DFT results

compound	space group	method	mass density [g/cc]	cohesive energy [eV/atom]
AuSbS2	P2_1	r2SCAN+rVV10	6.16	3.34